Computed values

Q: What does r²SCAN give for LiZrIrSn (F-43m) (temperature: 300, doping: 20)?
A: The conductivity effective mass at an electron concentration of 10²⁰ cm⁻³ and 300 K is 2.33 m_0, the complexity factor N$_{v}$*K* at an electron doping level of 10²⁰ cm⁻³ and T = 300 K is 5.2, the n-type PF_max (best axis, 300 K, τ = 10 fs) is 31.5 μW/(cm K²), the transport effective mass of holes for p = 10²⁰ cm⁻³ at 300 K is 0.93 m_0, the complexity factor N$_{v}$*K* at a hole doping level of 10²⁰ cm⁻³ and T = 300 K is 5.2 and the maximum p-type power factor along the best axis at 300 K (τ = 10 fs) is 28.3 μW/(cm K²).

Q: What does GGA-PBE give for NaCaBi (No. 194) (temperature: 300, doping: 20)?
A: The conductivity effective mass at an electron concentration of 10²⁰ cm⁻³ and 300 K is 0.46 m_0, the complexity factor N$_{v}$*K* at an electron doping level of 10²⁰ cm⁻³ and T = 300 K is 4.7, the n-type PF_max (best axis, 300 K, τ = 10 fs) is 14.1 μW/(cm K²), the transport effective mass of holes for p = 10²⁰ cm⁻³ at 300 K is 0.27 m_0, the complexity factor N$_{v}$*K* at a hole doping level of 10²⁰ cm⁻³ and T = 300 K is 2.5 and the maximum p-type power factor along the best axis at 300 K (τ = 10 fs) is 11.5 μW/(cm K²).

Q: What does r²SCAN give for NaCdSb (No. 62) (temperature: 300, doping: 20)?
A: The conductivity effective mass at an electron concentration of 10²⁰ cm⁻³ and 300 K is 0.20 m_0, the complexity factor N$_{v}$*K* at an electron doping level of 10²⁰ cm⁻³ and T = 300 K is 2.5, the n-type PF_max (best axis, 300 K, τ = 10 fs) is 9.0 μW/(cm K²), the transport effective mass of holes for p = 10²⁰ cm⁻³ at 300 K is 0.61 m_0, the complexity factor N$_{v}$*K* at a hole doping level of 10²⁰ cm⁻³ and T = 300 K is 1.4 and the maximum p-type power factor along the best axis at 300 K (τ = 10 fs) is 4.7 μW/(cm K²).